| compound | space group | theory | magnetocrystalline energy [meV per magnetic atom] |
|---|---|---|---|
| CaMnSi | P4/nmm | r2SCAN with spin–orbit coupling | 0.12 |